Simulation summary

4H-SiC with an a-Ge0.7Ga0.3O1.85 overlayer / r2SCAN with hybrid band edges (remark: a learned potential made the glass; this method failed a lab check: barrier for electrons) / electron barrier from 4H-SiC into Ge0.7Ga0.3O1.85 -0.28 eV
Ca2MgAsP (space group Cmc21) / r2SCAN with spin–orbit coupling / undoped thermopower S at 900 K with relaxation time inversely proportional to the DOS -827 uV/K